Simulation summary

GeHoRbS3 (space group P2_1/m, no. 11) was studied in r2SCAN+rVV10 (remark: 4f levels left out), where its calculated VBM–CBM gap equals 1.37 eV. An I atom occupying a Te lattice site (ITe) in Cu2SiTe4 (space group I-42m, no. 121) (with 12.5% iodine) was studied in PBEsol, where its N(E) within ~0.4 eV of EF equals 0.541 states/eV per atom. A vacant Er site (VEr) in CdCsErTe3 (space group Cmcm, no. 63) was studied in r2SCAN+rVV10 with HSE06 band edges (remark: further charges may be stable), where its N_unpaired (excluding 4f, q = +1) equals 0.00, its N_unpaired (excluding 4f, q = -1) equals 0.00, its N_unpaired (excluding 4f, q = -2) equals 1 and its N_unpaired (excluding 4f, q = -3) equals 0.00. A Be self-interstitial (Be_i) in wurtzite beryllium selenide (space group P6_3mc, no. 186) was studied in DD-RSH-CAM (remark: further charges may be stable), where its (+1/+2) level relative to the valence band maximum equals 1.98 eV, its (+1/+2) level's depth below the conduction band minimum equals 2.59 eV, its (0/+1) level relative to the valence band maximum equals 2.70 eV, its (0/+1) level's depth below the conduction band minimum equals 1.87 eV, its (-2/0) level relative to the valence band maximum equals 3.82 eV and its (-2/0) level's depth below the conduction band minimum equals 0.76 eV.